crystal & space group & case & theory & result \\
\hline
monoclinic Rh$_4$Pt$_8$In & C2/m & - & r²SCAN + SOC & magnetic anisotropy constant K 4.90 MJ/m³; magneto-crystalline anisotropy energy E$_{MCA}$ 1.5 meV per magnetic atom; magnetocrystalline anisotropy field μ₀H_A 34 T; magnetic hardness parameter 6.95; theoretical limit of the magnetic energy product (BH)_max 25 kJ/m³; spin magnetization μ₀M 0.36 T \\
tetragonal HfNbSn$_4$ & I4/mcm & - & r2SCAN & 5d orbital population per Hf atom (occupied states) 2.9; normalized first moment of the occupied Hf 5d projected density of states about E$_F$ -2.10 eV; 4d orbital population per Nb atom (occupied states) 4.5; normalized first moment of the occupied Nb 4d projected density of states about E$_F$ -1.69 eV; 5s orbital population per Sn atom (occupied states) 1.4; normalized first moment of the occupied Sn 5s projected density of states about E$_F$ -7.04 eV \\
Ni5Ga2Sb & I4/mmm & neutral Sb-on-Ga antisite, 32-atom cell, from the pure elements & PET-OMat-S (machine-learned potential) & ΔE$_f$ 1.53 eV \\
cubic strontium difluoride & Fm$\bar{3}$m & - & r2SCAN & average Bader charge of Sr 1.72 e; average Bader charge of F -0.86 e \\